Computed values

KCl3 (P21/c) by r2SCAN+rVV10 -> D_calc 2.18 g/cm^3, cohesive energy 2.47 eV per atom
PtGeS (P21/m) by DFT-r2SCAN -> D_calc 8.63 g/cm^3, cohesive energy 4.64 eV per atom, electronic DOS g(EF) 0.051 per eV per atom
BaI2 (P-3m1) by r2SCAN+rVV10 -> D_calc 4.23 g/cm^3, cohesive energy 3.70 eV per atom [measured: BaI2 (Pnma): cohesive energy 236.3 kcal/mol; BaI2 (orthorhombic, Pnma): density 5.236 g/cm³]
YThRh6H2 (Fm-3m) by DFT-r2SCAN -> D_calc 11.34 g/cm^3, formation energy ΔEcp relative to the most competing phases 19 meV/atom, cohesive energy 5.32 eV per atom, electronic DOS g(EF) 0.65 per eV per atom
NaNbSe2 (P63/mmc) by r2SCAN+rVV10 -> D_calc 5.65 g/cm^3, formation energy ΔEcp relative to the most competing phases 12 meV/atom, cohesive energy 4.52 eV per atom
WRuSn (F-43m) by DFT-r2SCAN -> D_calc 11.92 g/cm^3, formation energy ΔEcp relative to the most competing phases 196 meV/atom, cohesive energy 5.74 eV per atom
RbAu(SeO4)2 (C2/m) by r2SCAN+rVV10 -> D_calc 5.22 g/cm^3, formation energy ΔEcp relative to the most competing phases -16 meV/atom, cohesive energy 3.57 eV per atom
MAX-phase Zr2InN by DFT-r2SCAN -> D_calc 7.40 g/cm^3, formation energy ΔEcp relative to the most competing phases -38 meV/atom, electronic DOS g(EF) 0.39 per eV per atom [measured: density 7.53 g/cm³ (theoretical density from lattice parameters)]
Ba3SnN (P63/mmc) by r2SCAN+rVV10 -> D_calc 5.37 g/cm^3, formation energy ΔEcp relative to the most competing phases 12 meV/atom, cohesive energy 3.77 eV per atom, electronic DOS g(EF) 0.65 per eV per atom
Ni2AlGe2 (P-3m1) by DFT-r2SCAN -> D_calc 6.94 g/cm^3, formation energy ΔEcp relative to the most competing phases 151 meV/atom, cohesive energy 4.36 eV per atom, electronic DOS g(EF) 0.56 per eV per atom
CsNaFe2O4 (P21) by DFT-PBE -> D_calc 4.04 g/cm^3, formation energy ΔEcp relative to the most competing phases 29 meV/atom, cohesive energy 4.49 eV per atom
RbGaRh2Se6 (C2/m) by r2SCAN+rVV10 -> D_calc 5.06 g/cm^3, cohesive energy 3.77 eV per atom, electronic DOS g(EF) 0.514 per eV per atom
Ti2VB6 (P6/mmm) by DFT-r2SCAN -> D_calc 4.73 g/cm^3, formation energy ΔEcp relative to the most competing phases 4 meV/atom, cohesive energy 6.68 eV per atom, electronic DOS g(EF) 0.29 per eV per atom
GaInN2 (P-4m2) by DFT-PBEsol -> D_calc 6.627 g/cm^3, mean NN distance 2.014 Å, lattice parameter a 3.337 Å, lattice constant c 4.785 Å, average distance from the In site to its 4 nearest neighbors 2.140 Å
GdFeO3-type YVO3 by r2SCAN+U -> D_calc 5.53 g/cm^3, formation energy ΔEcp relative to the most competing phases -51 meV/atom
KRuSe2 (C2/c) by DFT-r2SCAN -> D_calc 4.53 g/cm^3, formation energy ΔEcp relative to the most competing phases 102 meV/atom, cohesive energy 3.73 eV per atom, electronic DOS g(EF) 0.22 per eV per atom